Simulation summary

Rb2Mn2Co2H13 (rubidium manganese cobalt hydride) (space group Imm2) by r2SCAN -> density 3.92 g/cm³, cohesive energy 2.58 eV/atom, states at Fermi level 0.10 per eV per atom
hafnium monosilicide (space group Cmmm) by PBE -> lowest optical phonon at the zone centre (negative if imaginary) 85.70 cm⁻¹